{"formula": "trigonal AlInBaF6", "sg": "P312, No. 149", "xc": "DFT (PBEsol)", "cell volume V (Z = 1) [Å³]": 166.9}
{"formula": "monoclinic Bi2In4Ca", "sg": "C2/m, No. 12", "xc": "r2SCAN meta-GGA", "unit cell volume (14 atoms) [Å³]": 400.8}
{"formula": "tetragonal MnRbF5", "sg": "P4/m, No. 83", "xc": "r2SCAN+U", "unit-cell volume (Z = 1) [Å³]": 114.2}
{"formula": "tetragonal AgPd8", "sg": "I4/mmm, No. 139", "xc": "GFN1-xTB (tight binding)", "cell volume (Z = 2) [Å³]": 291.3}